Q: What does LC-ωPBE give for InGa5NP4As (R3)?
A: The cell volume (hexagonal axes) is 680.3 Å³, the number of formula units Z is 3 and the volume per atom is 18.90 Å³.

Q: What does HISS give for Ta4Al (I4/m)?
A: The unit cell volume is 177.8 Å³ and the number of formula units Z is 2.

Task: estimate the SevenNet-0 (machine-learned potential) result for SiGe (Imm2).
Answer: volume of the conventional unit cell 262.1 Å³ and number of formula units Z 6

Q: What does r²SCAN+rVV10 give for Ni2VTe3 (P63/mmc)?
A: The unit cell volume is 239.3 Å³ and the number of formula units Z is 2.